Calculated properties

| crystal | space group | method | CIE L* | redness (a*) | CIELAB b* (+ yellow, − blue) | CIELAB chroma |
|---|---|---|---|---|---|---|
| La2PdPtSb2 | P3m1 | r2SCAN+rVV10 | 73 | 7 | 5 | 9 |
| Y2NiPt | Amm2 | r2SCAN | 79 | -1 | 3 | 3 |
| HgIn2Te2 | P21/m | r2SCAN+rVV10 | 76 | -4 | -3 | 5 |
| Mg2Hg | Pnma | r2SCAN | 91 | 1 | -2 | 2 |
| Zr2PtGa8 | P4/mmm | r2SCAN | 80 | 0.00 | 2 | 2 |
| La4IrTeS2 | P2/m | r2SCAN+rVV10 | 59 | -5 | -7 | 9 |
| Rh5In4Ga | P4/mmm | r2SCAN | 74 | 1 | 2 | 2 |
| Sr3Ag2Sn4 | C2/m | r2SCAN | 74 | -4 | 1 | 4 |
| Mg2Rh2Ga3 | C2/m | r2SCAN | 77 | -2 | 3 | 4 |
| Y2PtIn3 | Pmm2 | r2SCAN | 78 | 2 | 4 | 5 |
| Ba2Pd2Bi | Immm | r2SCAN+rVV10 | 70 | 1 | 2 | 2 |
| Sr5Si7 | P-62m | r2SCAN | 68 | -3 | -6 | 7 |